Calculated properties

According to DFT-r2SCAN, La4Cr3Os3O18 (space group Cm) has a volume of the unit cell of 692.7 Å³ and a number of formula units Z of 2.
According to DFT-r2SCAN, LaCe$_{2}$Cu$_{4}$Si$_{4}$ (space group Immm) has a unit cell volume (22 atoms) of 414.7 Å³.
At the DFT-PBEsol level, Bi4SeTe5 (space group Imm2) shows a volume of the conventional unit cell of 630.7 Å³ and a number of atoms in the cell of 20.
At the EAM (force field) level, palladium (Pd) shows a unit cell volume (4 atoms) of 58.88 Å³.
At the vdW-DF2 level, CsAgSi$_{2}$ (space group P4$_{2}$/mmc) shows a unit cell volume of 413.8 Å³ and a number of atoms in the cell of 8.
At the PET-OMat-S (machine-learned potential) level, NaLiAu$_{2}$Se$_{2}$ (space group P4mm) shows a volume of the unit cell (6 atoms) of 125.9 Å³.
At the r2SCAN+D3(BJ) level, Au$_{2}$AlGaSe$_{4}$ (space group I222) shows a unit cell volume of 383.9 Å³, a number of formula units Z of 2 and a volume per atom of 23.99 Å³.
According to DFT-r2SCAN, BaAg$_{2}$SiTe$_{4}$ (space group I222) has a volume of the conventional unit cell (16 atoms) of 521.8 Å³.
At the DFT-r2SCAN level, Cu$_{6}$GaGe (space group P$\bar{6}$m2) shows a conventional cell volume of 98.08 Å³ and a number of atoms in the cell of 8.
At the DFT (LDA) level, Hg2ZnCd3S2Se4 (space group P1) shows a unit cell volume of 306.6 Å³ and a number of formula units Z of 1.
According to PET-OMat-S (machine-learned potential), Ti$_{2}$Pt$_{2}$GeSi (space group R3m) has a conventional cell volume (hexagonal axes) of 314.7 Å³ and a number of formula units Z of 3.
According to DFT-r2SCAN, SrCuAgPbSSe$_{3}$ (space group P1) has a unit-cell volume (Z = 1) of 206.1 Å³.
At the rev-vdW-DF2 level, CdI2-type ferrous iodide shows a conventional cell volume (3 atoms) of 90.42 Å³.
According to DFT (LDA), Mo$_{2}$Ga (space group I4/mmm) has a unit cell volume of 88.46 Å³ and a number of formula units Z of 2.
According to OFR2, HfNb$_{2}$TaC$_{4}$ (space group Pmm2) has a conventional cell volume (8 atoms) of 91.23 Å³ and a volume per atom of 11.40 Å³.
At the OFR2 level, Cr3PtN (space group P-4m2) shows a unit cell volume of 58.81 Å³ and a number of atoms in the cell of 5.
According to DFT-r2SCAN, RhPt$_{4}$ (space group I4/m) has a unit cell volume (10 atoms) of 150.2 Å³ and a volume per atom of 15.02 Å³.
According to r2SCAN+rVV10, Ag$_{5}$AlS$_{4}$ (space group P2$_{1}$) has a unit cell volume (20 atoms) of 410.6 Å³ and a volume per atom of 20.53 Å³.
According to DFT-PBEsol, InGa2AlAs4 (space group Cm) has a conventional cell volume of 385.1 Å³ and a number of atoms in the cell of 16.
According to DFT-r2SCAN, ScCo$_{2}$In (space group Fm$\bar{3}$m) has a unit cell volume of 232.9 Å³ and a number of atoms in the cell of 16.
At the SevenNet-l3i5 (machine-learned potential) level, V2Os (space group P-3m1) shows a unit-cell volume of 40.68 Å³ and a number of formula units Z of 1.
According to DFT-HSE06, MnNb$_{4}$ (space group C2/m) has a volume of the conventional unit cell (Z = 2) of 164.2 Å³.
At the DFT-r2SCAN level, Ag$_{5}$AuZn$_{6}$ (space group Cmmm) shows a conventional cell volume (Z = 2) of 372.2 Å³ and a volume per atom of 15.51 Å³.
According to DFT-r2SCAN, CdHgSe2 (space group P-4m2) has a volume of the conventional unit cell of 117.3 Å³ and a number of atoms in the cell of 4.